DFT results

At the r2SCAN level, Ta<sub>5</sub>Nb<sub>5</sub>Mo<sub>2</sub> (C2/m, No. 12) shows an electric field gradient V<sub>zz</sub> at Mo of -0.99 ×10²¹ V/m², a Mo quadrupolar asymmetry parameter η<sub>Q</sub> of 0.51, a Mo quadrupolar coupling constant C<sub>Q</sub> (absolute value) of 0.525 MHz and a highest ν<sub>NQR</sub>(Mo) of 0.150 MHz. At the r2SCAN level, Ba<sub>2</sub>Pt<sub>6</sub>ZnP (R-3m, No. 166) shows a L* (CIELAB colour) of 76, a color coordinate a* of 0.00, a CIELAB b* (+ yellow, − blue) of -3 and a CIELAB chroma C* of 3. According to r²SCAN+D3(BJ), WPd<sub>2</sub> (Immm, No. 71) has an average DOS within approximately ±0.2 eV of the Fermi level of 0.528 states/eV per atom and a mean Fermi velocity ⟨v<sub>F</sub>⟩ of 5.305 10⁵ m/s. According to PBE0@PBE, Li<sub>4</sub>NCl (R-3m, No. 166) ((0001) plane strained biaxially by -0.5%) has a computed energy gap of 3.54 eV. At the BEEF-vdW level, MgZrZn2 (Amm2) shows a mean atomic volume of 18.6 Å^3/atom. According to r²SCAN+rVV10, amorphous Ti55Bi45 oxide (remark: a learned potential made the glass) has a harmonic lattice specific heat C<sub>V</sub> at 500 K of 0.420 kJ/(kg K) and a harmonic lattice specific heat C<sub>V</sub> at 600 K of 0.433 kJ/(kg K). At the r²SCAN+rVV10 level, PtIn2Bi2Se2 (C2/m) (remark: metallic, and in good metals electrons carry most of the heat) shows a bulk-to-shear modulus ratio of 2.58, a longitudinal wave speed c<sub>L</sub> of 3.08 km s⁻¹, a shear-wave speed c<sub>s</sub> of 1.56 km s⁻¹, an average sound velocity of 1.75 km s⁻¹, a T<sub>D</sub> of 174 K and a κ<sub>L</sub>,min of 0.39 W m-1 K-1. According to TASK, Pt2SiS6 (P-31m) has a computed smallest vertical gap minus fundamental gap at the TASK level of 0.04 eV. According to optPBE-vdW, a neutral titanium-site vacancy (V<sub>Ti</sub>) in Hf<sub>2</sub>TiTe<sub>6</sub> (P-3m1, No. 164) (36-atom simulation cell, with respect to the elemental phases) (remark: doubtful: it includes the strain energy of another functional's geometry) has an E<sub>form</sub> of 3.37 eV. At the r²SCAN+rVV10 level, orthorhombic Bi2Se3 (Pnma) shows a F<sub>vib</sub> including zero-point energy at 50 K of 18 meV/atom, a F<sub>vib</sub> including zero-point energy at 100 K of 10 meV/atom, a F<sub>vib</sub> including zero-point energy at 200 K of -21 meV/atom, a F<sub>vib</sub> including zero-point energy at 298 K of -63 meV/atom, a F<sub>vib</sub> including zero-point energy at 600 K of -236 meV/atom and a F<sub>vib</sub> including zero-point energy at 1000 K of -526 meV/atom. At the HISS level, Nb<sub>3</sub>Cr (Fm-3m, No. 225) shows a computed energy gap of 0.00 eV. According to HSE06, Y4PdAu2Zn (R-3m) has an elastic stiffness constant C<sub>33</sub> of 134.6 GPa, an elastic stiffness constant C<sub>44</sub> of 35.07 GPa, a Voigt-Reuss-Hill Poisson ratio ν<sub>VRH</sub> of 0.313, a longitudinal sound speed in the polycrystalline material of 3.926 km s⁻¹, a v<sub>t</sub> (polycrystal) of 2.050 km s⁻¹ and a Debye temperature from elastic constants of 240.8 K.